First-principles data

tantalum carbide (Ta5C3) [Cm] was studied in r2SCAN, where its cell volume V equals 1265 Å³ and its number of atoms in the cell equals 96.